Computed values

Within HSE06+SOC, electrons in trigonal MgZn₂P₂ (P3̄m1, trigonal) is found to have a highest power factor over relaxation time (with a coefficient of at least 100 microvolt per K, 300 K) of 13 ×10¹⁰ W/(m K² s) and a highest power factor over relaxation time (with a coefficient of at least 100 microvolt per K, 600 K) of 52 ×10¹⁰ W/(m K² s).
Holes in monoclinic IrSbP (P2₁/c, monoclinic) was studied in r²SCAN+SOC (remark: The undoped crystal's own electrons and holes change the coefficient by 10 μV/K or more up to 10¹⁸ per cm³ at 900 K, and the second set's often at heavier doping and lower temperature too. Those values hang on the gap, and on giving electrons and holes the same relaxation time. r2SCAN usually makes a gap too narrow. HSE06 gives these bands a gap of 1.39 eV), where its highest power factor over relaxation time (300 K) equals 18 ×10¹⁰ W/(m K² s), its highest power factor over relaxation time (600 K) equals 43 ×10¹⁰ W/(m K² s) and its highest power factor over relaxation time (900 K) equals 65 ×10¹⁰ W/(m K² s).